Computed values

crystal	symmetry	case	observed	method	remark	result
PtSO4	Ibam	-	-	r2SCAN+rVV10	-	elastic stiffness constant C44 10.6 GPa; elastic stiffness constant C55 103 GPa; elastic stiffness constant C66 9.9 GPa
Al2Fe	#70	-	Al2Fe (P-1): refractive index = 1.8 (at 505 nm, interference layer reflectometry), refractive index = 1.74 (at 515 nm, interference layer reflectometry)	r2SCAN shifted to the HSE06 gap	-	refractive index at 589 nm for light polarized along a 4.75; n_b(589 nm) 5.37; index of refraction along c at a wavelength of 589 nm 4.95
MoO3	#33	Nb_Mo defect	-	r2SCAN with HSE06 band edges	-	unpaired-electron count n_unp at a net charge of +1 0.00; unpaired-electron count n_unp at a net charge of -1 0.00
BeZnSi2As4	I-4	Zn on Be's site, in the growth that favours it most	-	r2SCAN with HSE06 band edges	-	ΔH_f (E_F = E_VBM + E_g/2) 0.03 eV
TaPd	P4/nmm	dilute Ni solute	-	r2SCAN	it replaces Pd	ΔH_sol at saturation 0.29 eV; solute-induced volume change -3.9 Å³ per solute atom
B2 MgTb	-	-	-	r2SCAN	-	magnetic moment 3.32 μB per atom
Nb4GaSi	P4/mcc	-	-	r2SCAN	-	reflectivity (450 nm) 55 %; reflectivity (550 nm) 55 %; reflectivity (633 nm) 57 %; reflectivity (650 nm) 57 %
low clinoenstatite MgO3Si	-	Si_i defect	-	DD-RSH-CAM	further charges may be stable	E(4+/2+) - E_VBM 4.80 eV; E_CBM - E(4+/2+) 4.51 eV; E(2+/0) - E_VBM 6.44 eV; E_CBM - E(2+/0) 2.88 eV
CaCo4LaSi2	#187	-	-	r2SCAN	-	density of states at the Fermi level 0.59 per eV per atom
BaO4Y2	#62	F_O defect, Wyck. 4c, x/a = 0.38, y/b = 0.25, z/c = 0.52	-	r2SCAN with HSE06 band edges	-	E(+/0) - E_VBM 4.81 eV; E_CBM - E(+/0) 0.03 eV
Ra3MgTa2O9	P-3m1	-	-	r2SCAN	-	convex hull distance ΔE_hull 0.0 meV/atom; cohesive energy (E_coh) 6.38 eV per atom; mass density 9.36 g/cm³; E_form (SOC) -3.207 eV per atom
P-4m2 InGaSb2(001) [zincblende (100)] on Fm-3m CaS(100)	-	-	-	r2SCAN+rVV10 with HSE06 band edges	-	hole barrier from InGaSb2 into CaS 2.24 eV; electron barrier from CaS into InGaSb2 -1.04 eV
Sr3BiP	Pm-3m	-	-	r2SCAN+rVV10	-	electric field gradient (EFG) V_zz at strontium nuclei -17.9 ×10²¹ V/m²; EFG asymmetry parameter η at the Sr site 0.00; Sr quadrupolar coupling magnitude 132 MHz; highest Sr NQR frequency 22.0 MHz; electric field gradient (EFG) V_zz at bismuth nuclei 0.00 ×10²¹ V/m²; electric field gradient (EFG) V_zz at phosphorus nuclei 0.00 ×10²¹ V/m²
CuS7SiTb3	#173	-	-	r2SCAN	-	hole effective mass m_h* in the (001) plane 1.1 m₀; effective hole mass along the crystallographic c axis 4.4 m₀
In2NpSbO8	Cmmm	-	-	r2SCAN	-	atomic volume 13.0 A^3/atom
NaBi(SeO4)2	C2/m	-	-	r2SCAN	-	elastic stiffness constant C44 29.4 GPa; elastic stiffness constant C55 22.0 GPa; elastic stiffness constant C66 10.2 GPa; elastic stiffness constant C15 2.6 GPa; elastic stiffness constant C25 5.4 GPa; elastic stiffness constant C35 4.5 GPa
TiNbC2	R-3m	-	-	r2SCAN	-	magnetic moment 0.00 μB per atom
Co3Fe2MnNi6	#10	Ag_Fe defect, 1/4 substitution	-	MACE-MPA-0 (machine-learned potential)	-	energy of substitution 1.49 eV
O5PSb	#15	conduction electrons	-	r2SCAN + spin-orbit coupling	-	thermoelectric power (TEP) at 900 K with doping of 1e+18 per cubic centimetre -581 μV/K; thermoelectric power (TEP) at 900 K with doping of 1e+19 per cubic centimetre -383 μV/K; thermoelectric power (TEP) at 900 K with doping of 1e+20 per cubic centimetre -196 μV/K; thermoelectric power (TEP) at 900 K with doping of 1e+21 per cubic centimetre -65 μV/K
Cu8ScSi8U3	#107	(001) in-plane biaxial strain of +4.5%	-	HSE12s	-	magnetic moment 0.31 μB per atom
InS	#166	two-dimensional crystal, 4 monolayers	bulk InS (β, orthorhombic): smallest direct gap = 2.58 eV	LDA	-	calculated lowest direct band-gap energy E_dir 0.921 eV
Cd2MgTe4Zn	#82	Mn_Mg defect	-	r2SCAN+rVV10 with HSE06 band edges	-	unpaired-electron count n_unp at a net charge of 0 5
In8SbP7	P3m1	(21-30) surface	-	r2SCAN+rVV10	-	specific surface energy 0.71 J/m2
IrNi5Rh4	#12	-	-	r2SCAN + spin-orbit coupling	-	magneto-crystalline anisotropy energy density K_MCA 3.64 MJ/m³; magnetic anisotropy ΔE 0.28 meV per magnetic atom; μ₀H_a 13 T; magnetic hardness parameter κ 3.13; upper limit of the energy product 92 kJ/m³; magnetic polarization J (spin only) 0.68 T
Co3CuO16P4	#6	-	-	r2SCAN	-	enthalpy of formation -1.77 eV per atom
LaLuO3	#156	-	-	PBEsol	-	conduction-band effective mass 1.07 m₀
brownmillerite In2O5Sr2	-	-	-	HSE06	-	calculated band gap E_g 2.32 eV
C28H16Cu2FeN12	P-1	S on N's site, site 2i at 0.2 0.79 0.02	-	r2SCAN+rVV10 with HSE06 band edges	-	E(+/0) - E_VBM 0.96 eV; E_CBM - E(+/0) 1.76 eV; E(0/−) - E_VBM 2.54 eV; E_CBM - E(0/−) 0.18 eV
InS2Sc	-	film, in (11-20) orientation,, roughly 7 angstroms thick, using the ordered phase's crystallographic axes, outermost sulfur atoms replaced by tellurium	-	HSE06	-	calculated lowest direct band-gap energy E_dir 1.456 eV
B2BeN2(130) surface	#58	-	-	r2SCAN	perhaps lowered by a distortion	specific surface energy 0.67 J/m2
Ba2F7Y	#14	-	-	r2SCAN	-	electron occupation of the 5p subshell per barium atom 5.9; VBM-referenced center of mass of the occupied Ba 5p partial DOS -8.19 eV; electron occupation of the 4d subshell per yttrium atom 1.0; VBM-referenced center of mass of the occupied Y 4d partial DOS -1.75 eV; electron occupation of the 2p subshell per fluorine atom 5.7; VBM-referenced center of mass of the occupied F 2p partial DOS -1.05 eV
K5Mo4Na3O16	#1	Nb_Mo defect, at (0.01, 1.01, 0.72), Wyckoff 1a	-	HSE06	further charges may be stable	E(+/−) - E_VBM 2.24 eV; E_CBM - E(+/−) 3.64 eV